DFT-PBEsol predicts that Sc2MgO4 in Fd-3m has a unit-cell volume of 665.4 Å³, a number of formula units Z of 8 and a volume per atom of 11.88 Å³. DFT-r2SCAN gives GaHg₂MgCuTe₅ in C2 a cell volume of 1269 Å³ and a number of formula units Z of 4.